With DFT-PBEsol, we obtain for AgBiLiNa (#216) a polycrystalline Poisson's ratio ν (Hill average) of 0.285, a polycrystalline longitudinal sound velocity of 3.161 km/s, a vt (polycrystal) of 1.733 km/s and a ΘD (elastic) of 208.8 K.